Within DFT-r2SCAN, the In4IrCa (211) surface in Pmma, orthorhombic is found to have a surface energy of 0.88 J/m2. Within DFT-r2SCAN, NbAs in Pnma is found to have a states at the Fermi level of 0.36 per eV per atom. Within DFT-r2SCAN, Sr5B4TeO14 in P4/mnc, tetragonal is found to have a shear modulus of 42 GPa and a Young's modulus of 109 GPa. Sr2HfRuO6 in I4/m was studied in PBEsol+U, where its strongest infrared line equals 577 cm-1, its strongest infrared line's intensity equals 4675 km/mol, its total infrared intensity equals 12915 km/mol and its highest polar longitudinal frequency equals 730 cm-1.